Crystal	Symmetry	System	Method	Remark	ΔE relative to the I-4 configuration [meV atom⁻¹]
MgBeSnPbP4	No. 39	-	SG4	-	18.25
AgCuZnSnSe4	C2	C2 order	PBEsol	-	-1.756
MgBeSnPbAs4	No. 1	-	r2SCAN	doubtful: it includes the strain energy of another functional's geometry	-6.133